Calculated properties

kagome CoSn (10-10) on orthorhombic GeAsSe (001) / r2SCAN+rVV10 with HSE06 band edges (remark: this method failed a lab check: a barrier's change between two metals on one substrate) / Φ_Bn: 0.714 eV / Φ_Bp: 1.56 eV
FePSe (P21/c) / r2SCAN+SOC / spin-orbit-induced spin splitting in the valence band: 0.00 meV / linear-in-k valence-band spin-splitting parameter: 0.00 eV Å / spin-orbit-induced spin splitting in the conduction band: 0.00 meV / spin-splitting coefficient α_CB: 0.00 eV Å
SrWON2 (Pca21), at 600 K / DFT (r2SCAN) / lattice thermal conductivity along the a axis: 3.6 W/(m K) / κ_L,b: 3.4 W/(m K) / κ_ph ∥ c: 2.9 W/(m K)
WSb2O6 (P-1), oxygen vacancy, site 2i at 0.31 0.12 0.44, in the growth that favours it most / r2SCAN with HSE06 band edges (remark: further charges may be stable) / formation energy (charge +2, Fermi level at VBM): -2.58 eV / formation energy (charge +1, Fermi level at VBM): -0.49 eV / formation energy (charge 0, Fermi level at VBM): 1.38 eV
MnSn(PO4)2 (P21/m) / r2SCAN+U / formation energy per atom: -2.32 eV atom⁻¹
Ta4Nb3W (P4/mmm) / DFT (r2SCAN) / density of electronic states g(E) within roughly 0.4 eV on either side of the Fermi level: 1.216 states/eV per atom
Cs4PuF7 (C2/m) / r2SCAN shifted to the HSE06 gap / refractive index along the b axis at 589 nm: 1.47 / n (λ = 589 nm, E nearly ⊥ ab): 1.48 / refractive index at 589 nm for light polarized at 8° to a: 1.49
gold–gallium antimonide (110) interface / r2SCAN with HSE06 band edges (remark: this method failed a lab check: a barrier's change between two contacts on one III–V crystal; this method failed a lab check: a barrier's change between two nitrides or other such compounds on Si or Ge) / Φ_Bn: 0.43 eV / Φ_Bp: 0.10 eV [measured: Au on GaSb: Schottky barrier for electrons = 0.61 eV (300 K, vacuum cleaved, C-V), Schottky barrier for holes = 0.1 eV (p-type)]